[r2SCAN+U] MnSc2TeO8 in Cmmm: electron effective mass = 1.50 m_e